When SrBi2Al2O7 [R32, No. 155] is calculated with r2SCAN, the shear modulus is 24.2 GPa, the Young's modulus is 64.0 GPa, the Poisson ratio is 0.33, the density is 5.60 g/cm³, the hydrostatic bulk modulus is 59.8 GPa and the universal anisotropy index is 0.74.